Task: estimate the DFT-PBEsol result for trigonal La2CF (P-3m1).
Answer: total magnetic moment 0.00 μB/formula unit

Task: estimate the r2SCAN+rVV10 result for monoclinic PaY2Tl2S6 (C2/m).
Answer: total magnetic moment 1.00 μB/formula unit

Task: estimate the DFT-PBE result for tetragonal TiFeCs2O4 (I-4).
Answer: total magnetic moment 0.00 μB/formula unit

Task: estimate the PBEsol+SOC result for La2AlNiO6 (C2/m).
Answer: total magnetic moment 1.00 μB/formula unit

Task: estimate the DFT-r2SCAN result for InSn2SbO8 (C2/m).
Answer: total magnetic moment 0.00 μB/formula unit

Q: What does DFT-r2SCAN give for hexagonal ZnEu2Ge3 (P6_3/mmc) (remark: the magnetic order is undecided)?
A: The total magnetic moment is 0.00 μB/formula unit.

Q: What does r2SCAN+U give for rhombohedral PaFe2MgO6 (R3)?
A: The total magnetic moment is 1.0 μB/formula unit.

Q: What does r2SCAN+D3 give for CuAuIBr (Cmme)?
A: The total magnetic moment is 0.00 μB/formula unit.

Task: estimate the DFT-r2SCAN result for BaCaBiScO6 (F-43m).
Answer: total magnetic moment 0.00 μB/formula unit

Q: What does r2SCAN+rVV10 give for orthorhombic InSc2O (Cmcm)?
A: The total magnetic moment is 0.00 μB/formula unit.

Q: What does DFT-r2SCAN give for monoclinic Al2Co2Si3 (C2/m)?
A: The total magnetic moment is 0.00 μB/formula unit.

Task: estimate the TPSS result for tetragonal RhCrMo2N (P4/mmm) (remark: another spin order may be lower).
Answer: total magnetic moment 1.13 μB/formula unit